Simulation summary

According to r2SCAN, hexagonal SrAu5 (P6/mmm, hexagonal) has a highest phonon frequency of 188 cm-1, a mean phonon frequency of 85 cm-1, a Debye temperature of the mean phonon frequency of 163 K, a widest phonon gap of 0 cm-1, a zero point energy of 15.8 meV/atom and an isochoric specific heat at 298 K of 0.137 J/(g K). At the r2SCAN+rVV10 level, tetragonal AgIn4AlTe8 (P-42m, tetragonal) shows a highest phonon frequency of 317 cm-1, a highest longitudinal phonon frequency at gamma of 317 cm-1, a mean phonon frequency of 116 cm-1, a Debye temperature of the mean phonon frequency of 222 K, a widest phonon gap of 63 cm-1 and a zero point energy of 21.5 meV/atom. At the r2SCAN+rVV10 level, beta-gallium(II) sulfide (P6_3/mmc, hexagonal) shows a highest phonon frequency of 377 cm-1, a mean phonon frequency of 222 cm-1, a Debye temperature of the mean phonon frequency of 426 K, a widest phonon gap of 65 cm-1, a zero point energy of 41.3 meV/atom and an isochoric specific heat at 298 K of 0.438 J/(g K). As measured, GaS (P63/mmc) has a Debye temperature of 215 K (hexagonal). According to r2SCAN, monoclinic BeGeAsP (Cc, monoclinic) has a highest phonon frequency of 600 cm-1, a highest longitudinal phonon frequency at gamma of 600 cm-1, a mean phonon frequency of 301 cm-1, a Debye temperature of the mean phonon frequency of 577 K, a widest phonon gap of 114 cm-1 and a zero point energy of 55.9 meV/atom. According to r2SCAN, γ-eucryptite (LiAlSiO4) (Pc, monoclinic) has a highest phonon frequency of 1146 cm-1, a highest longitudinal phonon frequency at gamma of 1146 cm-1, a mean phonon frequency of 507 cm-1, a Debye temperature of the mean phonon frequency of 973 K, a widest phonon gap of 120 cm-1 and a zero point energy of 94.3 meV/atom. According to r2SCAN, orthorhombic AgTaO3 (silver tantalate) (Pnma, orthorhombic) (remark: has imaginary modes) has a highest phonon frequency of 928 cm-1. At the r2SCAN level, K2CdPb (Cmcm) (remark: may be too low, without LO-TO splitting) shows a highest phonon frequency of 165 cm-1. According to r2SCAN+U, monoclinic Fe3(O2)4(PO4)2 (C2/m, monoclinic) (remark: may be too low, without LO-TO splitting) has a highest phonon frequency of 1361 cm-1. At the r2SCAN level, In3Si23 (Pm-3n) (remark: has imaginary modes) shows a highest phonon frequency of 477 cm-1. At the r2SCAN level, fersmite (calcium metaniobate) shows a highest phonon frequency of 907 cm-1, a mean phonon frequency of 371 cm-1, a Debye temperature of the mean phonon frequency of 713 K, a widest phonon gap of 0 cm-1, a zero point energy of 69.1 meV/atom and an isochoric specific heat at 298 K of 0.526 J/(g K). According to r2SCAN+rVV10, Y2SiCl2 (P-3m1) (remark: may be too low, without LO-TO splitting) has a highest phonon frequency of 363 cm-1. At the r2SCAN+U level, rhombohedral Sr3NiIrO6 (R-3c, rhombohedral) (remark: may be too low, without LO-TO splitting) shows a highest phonon frequency of 655 cm-1.